monoclinic O4OsRb2 [C2/m, monoclinic] by DFT-r2SCAN → computed Eg (direct) 0.55 eV
rhombohedral cesium tungstate (Cs2WO4) [R3m, rhombohedral] by DFT-HSE06 → computed Eg (direct) 5.56 eV, crystal density 3.85 g/cc, decomposition energy (negative if stable) 54 meV/atom
layered perovskite potassium tetrafluoromanganate(II) by DFT-HSE06 → computed Eg (direct) 4.89 eV, crystal density 2.97 g/cc; vs expt.: density 3 g/cm³ (K2NiF4 type, pycnometry)
KBaBiCl6 [P31c] by DFT-HSE06 → computed Eg (direct) 4.34 eV
orthorhombic BiGaO3 [Pcca, orthorhombic] by DFT-HSE06 → computed Eg (direct) 3.17 eV
cubic cadmium telluride (CdTe) [Pm-3n, cubic] by DFT-HSE06 → computed Eg (direct) 1.54 eV; vs expt.: CdTe (zincblende, F-43m): band gap 1.4 eV
monoclinic F3FeNa4O2 [C2/m, monoclinic] by r2SCAN+U → computed Eg (direct) 3.05 eV
trigonal strontium hydroxide (Sr(OH)2) [P-3m1, trigonal] by DFT-HSE06 → computed Eg (direct) 5.60 eV
delafossite copper aluminum oxide [R-3m, rhombohedral] by r2SCANh → computed Eg (direct) 3.67 eV, crystal density 5.17 g/cc; vs expt.: density 5.104 g/cm³ (rhombohedral, X-ray)
rhombohedral CaO6Sc2Th [R3, rhombohedral] by DFT-HSE06 → computed Eg (direct) 6.25 eV, crystal density 5.77 g/cc, decomposition energy (negative if stable) 82 meV/atom
rhombohedral B2O6PbTe [R-3, rhombohedral] by DFT-HSE06 → computed Eg (direct) 3.86 eV
rhabdophane-type lanthanum phosphate by DFT-HSE06 → computed Eg (direct) 7.04 eV; vs expt.: LaPO4 (P21/c): band gap 8.7 eV
cubic cobalt(II) sulfide (CoS) [F-43m, cubic] by DFT-HSE06 → computed Eg (direct) 3.09 eV, crystal density 3.92 g/cc; vs expt.: CoS (P63/mmc): density 5.95 g/cm³
orthorhombic CuFeK4S4 [I222, orthorhombic] by DFT-r2SCAN → computed Eg (direct) 1.33 eV
trigonal Br2H2Hf [P-3m1, trigonal] by DFT-HSE06 → computed Eg (direct) 1.80 eV
hexagonal BrCsHg [P63/mmc, hexagonal] by DFT-HSE06 → computed Eg (direct) 2.87 eV